First-principles data

formula & symmetry & method & total magnetic moment per atom [μB per atom] \\
\hline
Zr4TaN7 & C2/m & hybrid DFT (HSE06) & 0.00 \\